First-principles data

Task: estimate the r²SCAN+rVV10 result for a Fm-3m PaAs (100)/P6_3/mmc CuAlO2 (10-10) stack (remark: this method failed a lab check: work of separation).
Answer: work of separation 0.896 J/m²

Task: estimate the MS2 result for ScRh2CuB (scandium rhodium copper boride) in P4/mmm.
Answer: density of states within about 0.2 eV of the Fermi level 0.317 states/eV per atom

Q: What does r²SCAN+rVV10 give for a Pm-3m NdZn (110)/Fm-3m Pt (111) stack?
A: The work of separation is 4.30 J/m², the shortest distance across is 2.47 Å and the contact potential is -2.35 eV.

Q: What does r2SCAN give for CsTlIrF6 in P312?
A: The field gradient's asymmetry (Cs) is 0.00, the field gradient Vzz (Tl) is 11.3 ×10²¹ V/m² and the field gradient's asymmetry (Tl) is 0.00.

Task: estimate the HSE12s result for Al2ZnNiIr2Ti3 in Amm2.
Answer: density of states within about 0.2 eV of the Fermi level 0.442 states/eV per atom

Q: What does r2SCAN give for La5In2Sn2 in Cmce?
A: The nearest neighbours (Sn–Sn) is 2.97 Å, the nearest neighbours (La–Sn) is 3.32 Å and the nearest neighbours (La–In) is 3.33 Å.

Task: estimate the PBEsol result for the Ca-Ni-Au compound Ca4NiAu3 in Pmm2.
Answer: formation energy -0.6 eV/atom

Q: What does HSE06 give for Ni(NH2SO3)2·4H2O in P-1?
A: The calculated least direct gap is 6.47 eV.

Task: estimate the r²SCAN+rVV10 result for Cu2WTe4 (copper tungsten telluride) in P-42m.
Answer: field gradient Vzz (Te) 10.5 ×10²¹ V/m² and field gradient's asymmetry (Te) 0.83

Q: What does vdW-DF3-opt1 give for TiIr in Pm-3m?
A: The formation energy is -0.8 eV/atom.

Q: What does r²SCAN+rVV10 give for PaSeBr2 in P2_1/m?
A: The electron density of states mass is 12 m_e, the effective density of conduction states at 300 K is 1e+21 per cm³, the distance to the next conduction band of its spin is 0.03 eV, the hole density of states mass is 28 m_e, the effective density of valence states at 300 K is 3.6e+21 per cm³ and the distance to the next valence band of its spin is 0.04 eV.

Task: estimate the r²SCAN+rVV10 result for a-ZrO$_{2}$-HfO$_{2}$-Lu$_{2}$O$_{3}$-TiO$_{2}$ (30.9 mol% HfO$_{2}$, 8.5 mol% TiO$_{2}$ and 6.4 mol% Lu$_{2}$O$_{3}$, balance ZrO$_{2}$) (remark: a learned potential made the glass).
Answer: mean Born charge (Hf) 5.01 e, mean Born charge (Lu) 3.81 e, mean Born charge (O) -2.54 e, mean Born charge (Ti) 4.83 e and mean Born charge (Zr) 5.18 e